Computed values

CaMgVI$_6$ (space group P312) (+2% biaxial strain in the (0001) plane, other dimensions held) was studied in TM, where its total magnetic moment per atom equals 0.33 Bohr magnetons per atom.
Within DFT (r2SCAN), ScHf3Ni4 (space group Pm) is found to have a colour parameter L* of 78, a colour parameter a* of -1, a yellowness (b*) of 5 and a chroma C* of 5.